First-principles data

Crystal & Space group & System & Method & Remark & Total magnetic moment per atom [μB/atom] \\
\hline
LiAgTcF6 & P-31c & - & r2SCAN & - & 0.00 \\
intermetallic Mn₅FeCo₆ & Cmmm & (010) facet, 6.0 Å thick layer & HISS & - & 2.81 \\
Ti₂O₃(SO₄) & Cccm & - & r2SCAN+rVV10 & - & 0.00 \\
intermetallic TiBe₁₂ & I4/mmm & - & vdW-DF-cx & - & 0.00 \\
barium ruthenium antimonide BaRu₂Sb₂ & I4/mmm & - & r2SCAN+rVV10 & - & 0.00 \\
Hf3VZn8 & R3m & - & r2SCAN & - & 0.11 \\
yttrium beryllium aluminum boride YBe₂AlB₁₂ & C2/c & - & r2SCAN & - & 0.00 \\
sodium thorium cobalt hydride NaThCoH₆ & F4̄3m & - & r2SCAN & - & 0.00 \\
intermetallic Sr₃Zn₃In₂ & Cmcm & - & r2SCAN & - & 0.00 \\
Sr₂YCu₂CoO₇ & Fmmm & - & r2SCAN+U & - & 0.31 \\
In₂SiTe & I4̄2d & - & r2SCAN+rVV10 & - & 0.00 \\
α-Co₂P₂O₇ & P2₁/c & - & r2SCAN+U & - & 0.00 \\
TiVMo2 & F-43m & - & r2SCAN & - & 0.00 \\
sodium manganese chloride NaMn₅Cl₁₂ & C2/m & - & r2SCAN+U+rVV10 & - & 1.33 \\
Gd₃SbO₇ & Cmcm & - & r2SCAN & the magnetic order is undecided & 0.00 \\
potassium vanadium oxide KV₃O₇ & Pmmn & - & r2SCAN+U & - & 0.00 \\